Calculations on BaBi2Pd2 (P2_1/m) (slab: large) with DFT (r2SCAN) (remark: −1.25 eV on another face) yield a ΔE_ads(CO) at the r²SCAN level of -1.05 eV.